## Co$_{5}$Pt$_{6}$Cu [Cmmm, orthorhombic]
DFT-r2SCAN results
net spin moment: 1.05 μB/atom

## MnPd$_{14}$Zn [Amm2, orthorhombic]
DFT-r2SCAN results
net spin moment: 0.52 μB/atom

## Na$_{3}$Eu$_{2}$BiS$_{6}$ [C2/m, monoclinic]
r²SCAN+SOC results
net spin moment: 1.00 μB/atom

## Sr$_{2}$Cu$_{3}$O$_{5}$ [Immm, orthorhombic]
DFT-r2SCAN results
net spin moment: 0.00 μB/atom

## La$_{6}$AuIn$_{5}$ [Immm, orthorhombic]
DFT-r2SCAN results
net spin moment: 0.10 μB/atom

## Zr$_{5}$CrN$_{6}$ [C2/m, monoclinic]
DFT-HSE06 results
remark: not the ground state
net spin moment: 0.24 μB/atom

## MgCdSi2As4 [I-4]
DFT-HSE06 results
net spin moment: 0.00 μB/atom

## Li$_{2}$UGeTe$_{4}$ [P2/m, monoclinic]
r²SCAN+rVV10 results
net spin moment: 0.00 μB/atom

## Co$_{4}$Zn [I4/m, tetragonal]
DFT-r2SCAN results
net spin moment: 1.39 μB/atom

## Na2UGeSe4 [P2/m]
r²SCAN+rVV10 results
net spin moment: 0.00 μB/atom

## Fe$_{5}$Sn [P-3m1, trigonal]
DFT-r2SCAN results
net spin moment: 2.18 μB/atom

## La$_{2}$FePdO$_{6}$(11-20) slab [R-3, rhombohedral], slab thickness = 8.5 Å
HISS results
remark: not the ground state
net spin moment: 0.40 μB/atom